Simulation summary

indium orthophosphate (I41/amd), at a temperature of 300 K | r²SCAN | κ_L along a in a single 100 nm grain 5.4 W/(m K) | κ_L ∥ b (within one 100 nm grain) 5.4 W/(m K) | κ_L along c in a single 100 nm grain 7.0 W/(m K)
β-hafnium fluoride, at a temperature of 300 K | r²SCAN | κ_L along a in a single 100 nm grain 2.2 W/(m K) | κ_L ∥ b (within one 100 nm grain) 2.1 W/(m K) | κ_L along c in a single 100 nm grain 2.5 W/(m K)
I6RuZr (P31m), at a temperature of 600 K | r2SCAN+rVV10 | κ_L along a in a single 100 nm grain 0.22 W/(m K) | κ_L ∥ b (within one 100 nm grain) 0.22 W/(m K) | κ_L along c in a single 100 nm grain 1.2 W/(m K)
YAuO3 (P21/m), at 300 K | r²SCAN | κ_L along a in a single 100 nm grain 6.0 W/(m K) | κ_L ∥ b (within one 100 nm grain) 13 W/(m K) | κ_L along c in a single 100 nm grain 8.3 W/(m K)
Y2Cl3 (C2/m), at 600 K | r2SCAN+rVV10 | κ_L along a in a single 100 nm grain 0.93 W/(m K) | κ_L ∥ b (within one 100 nm grain) 2.5 W/(m K) | κ_L along c in a single 100 nm grain 1.1 W/(m K)
Sr2VN3 (C2/c), at 600 K | r²SCAN | κ_L along a in a single 100 nm grain 1.5 W/(m K) | κ_L ∥ b (within one 100 nm grain) 0.86 W/(m K) | κ_L along c in a single 100 nm grain 1.0 W/(m K)
AlO3V (P21/m), at a temperature of 300 K | r2SCAN+U | κ_L along a in a single 100 nm grain 12 W/(m K) | κ_L ∥ b (within one 100 nm grain) 20 W/(m K) | κ_L along c in a single 100 nm grain 11 W/(m K)
AgCa2F8La (I4/mmm), at a temperature of 300 K | r²SCAN | κ_L along a in a single 100 nm grain 2.3 W/(m K) | κ_L ∥ b (within one 100 nm grain) 2.3 W/(m K) | κ_L along c in a single 100 nm grain 2.1 W/(m K)